Simulation summary

Calculations on Ba3CaSn2RuO10 in P-1 with r2SCAN yield a volume of the conventional unit cell (34 atoms) of 483.5 Å³ and a volume per atom of 14.22 Å³.
Calculations on Zn4S2SeTe in P3m1 with MACE-MPA-0 (machine-learned potential) yield a volume of the conventional unit cell of 186.1 Å³ and a number of formula units Z of 1.
Calculations on TaRhAu2 in P4/mmm with PBEsol yield a volume of the conventional unit cell (Z = 1) of 64.27 Å³ and a volume per atom of 16.07 Å³.
With PET-OMat-S (machine-learned potential), we obtain for Ti3CoPt2GeSi2 in Amm2 a volume of the conventional unit cell (18 atoms) of 264.2 Å³.
Calculations on CsPuBS4 in P-1 with r2SCAN yield a volume of the conventional unit cell of 347.5 Å³ and a number of formula units Z of 2.
With PET-OMAD-S (machine-learned potential), we obtain for Ta3Ir2PdGaIn2 in Amm2 a volume of the conventional unit cell (Z = 2) of 295.5 Å³ and a volume per atom of 16.42 Å³.
With PET-OMATPES (a learned potential that was trained on r2SCAN), at its own relaxed structure and not DFT's, we obtain for Hf5Sn3 in P63/mcm a volume of the conventional unit cell of 348.2 Å³, a number of formula units Z of 2 and a volume per atom of 21.76 Å³.
With PBEsol, we obtain for Ti8AgAuGa6 in I4/mmm a volume of the conventional unit cell (Z = 2) of 491.5 Å³ and a volume per atom of 15.36 Å³.
Calculations on α-CdSO4 with r2SCAN yield a volume of the conventional unit cell (12 atoms) of 146.9 Å³.
Calculations on ZnSnSbP in Cc with PBEsol yield a volume of the conventional unit cell (Z = 4) of 419.9 Å³.
With r2SCAN+rVV10, we obtain for CH7F5N6O2S in P-1 a volume of the conventional unit cell of 407.4 Å³ and a number of formula units Z of 2.
Calculations on rock-salt SrO with PBE yield a volume of the conventional unit cell of 139.6 Å³ and a number of atoms in the cell of 8.
Calculations on TiVInC in P63mc with LAK yield a volume of the conventional unit cell of 117.0 Å³, a number of formula units Z of 2 and a volume per atom of 14.62 Å³.
Calculations on Li4IrO5 in I4/m with r2SCAN yield a volume of the conventional unit cell of 172.4 Å³, a number of atoms in the cell of 20 and a volume per atom of 8.620 Å³.
Calculations on ThSiO4 in P21/c with r2SCAN yield a volume of the conventional unit cell (24 atoms) of 298.6 Å³.
With PET-OMat-S (machine-learned potential), we obtain for In4AsSb3 in P3m1 a volume of the conventional unit cell (8 atoms) of 278.7 Å³.
Calculations on Ca2CdZn2O5 in R3m with MACE-MPA-0 (machine-learned potential) yield a volume of the conventional unit cell (hexagonal axes) of 467.6 Å³ and a number of formula units Z of 3.
Calculations on GeNiSi in Pnma with PET-OMat-S (machine-learned potential) yield a volume of the conventional unit cell (12 atoms) of 172.1 Å³.
With MS2, we obtain for K2Si2O5 in Cc a volume of the conventional unit cell of 1657 Å³ and a number of formula units Z of 12.
Calculations on L12 CrNi3 with PBEsol yield a volume of the conventional unit cell of 42.73 Å³ and a number of atoms in the cell of 4.
With r2SCAN+rVV10, we obtain for C16H12Br2N4O in Fdd2 a volume of the conventional unit cell (Z = 8) of 2948 Å³.
With PBE, we obtain for Ca5Pt2Sn in I4/mcm a volume of the conventional unit cell of 897.9 Å³, a number of formula units Z of 4 and a volume per atom of 28.06 Å³.
With r2SCAN, we obtain for Ni2CoO6 in Pnnm a volume of the conventional unit cell of 153.4 Å³ and a number of atoms in the cell of 18.
Calculations on AgW3O9F in Cc with r2SCAN yield a volume of the conventional unit cell (Z = 4) of 751.5 Å³ and a volume per atom of 13.42 Å³.
Calculations on SnPtS3Te in P3m1 with r2SCAN+rVV10 yield a volume of the conventional unit cell (6 atoms) of 137.7 Å³.
With r2SCAN+rVV10, we obtain for KNaTl2Cl4 in P2/m a volume of the conventional unit cell of 232.0 Å³, a number of atoms in the cell of 8 and a volume per atom of 29.00 Å³.
Calculations on Sr3Ni2O5 in Immm with rigid-ion Morse (force field) (remark: doubtful: it relaxed to a cell whose proportions differ from the given one's by over 8%) yield a volume of the conventional unit cell (20 atoms) of 291.9 Å³.
With PET-MAD-S 1.6 (machine-learned potential), we obtain for La4Y4Bi3Sb in I4mm a volume of the conventional unit cell (Z = 2) of 767.1 Å³ and a volume per atom of 31.96 Å³.
Calculations on YScTa in I4mm with r2SCAN yield a volume of the conventional unit cell (6 atoms) of 145.2 Å³ and a volume per atom of 24.20 Å³.
Calculations on SnGeSi4O12 in C2 with rigid-ion Morse (force field) yield a volume of the conventional unit cell of 509.3 Å³ and a number of formula units Z of 2.
With r2SCAN, we obtain for BaIrF6 in R-3 a volume of the conventional unit cell (hexagonal axes) of 343.4 Å³ and a number of formula units Z of 3.
Calculations on cubic PbZrO3 in Pm-3m with PBE yield a volume of the conventional unit cell (Z = 1) of 72.88 Å³.